Computed values

Compound  Symmetry  System  Method  ΔEf [eV atom⁻¹]  measured
CsNi₂Sb₂  #12  treated as non-magnetic  r2SCAN meta-GGA  -0.31  -
scandium(III) nitride (ScN)  #194  -  DFT (PBE)  -1.60  ScN (Fm-3m): formation enthalpy = -1.63 eV/atom (298 K)
Cu₃O₆W  #1  -  r2SCAN meta-GGA  -1.19  -
Bi₄NaY₃Zn₂  #194  -  r2SCAN meta-GGA  -0.70  -
AcAlO₃  #221  -  r2SCAN meta-GGA  -3.60  -
Bi₂Po₂S₃Ti₂  #187  -  rev-vdW-DF2  -0.77  -
AlCl₆Cs₂Li  #225  -  PBE0  -1.94  -
BaLu2Ge2O8  R-3  -  r2SCAN meta-GGA  -2.85  -
Cr₂F₆Li  #15  -  r2SCAN meta-GGA  -3.00  -
Cs2LiYF6  Fm-3m  -  r2SCAN+rVV10  -3.65  -
CaFeI₇Sb  #2  -  r2SCAN+rVV10  -0.74  -
B₂NP  #115  -  DFT (PBEsol)  -0.46  -
K4Mo3O10(OH)2  P1  -  r2SCAN meta-GGA  -2.04  -
Cl₇Mn₂Mo  #5  -  r2SCAN+rVV10  -1.48  -
TiPt2  Cmmm  -  SevenNet-0 (machine-learned potential)  -0.91  -
CuGaScZn  #216  -  r2SCAN meta-GGA  -0.33  -